| Crystal | Space group | System | Functional | Lowest Γ-point phonon frequency excluding acoustic modes (imaginary reported as negative) [cm^-1] |
|---|---|---|---|---|
| La4Ag3Zn | P4/mmm | at 2 GPa | hybrid DFT (HSE06) | 40.79 |
| Nb2MoAu | P4/mmm | - | DFT-PBEsol | 112.5 |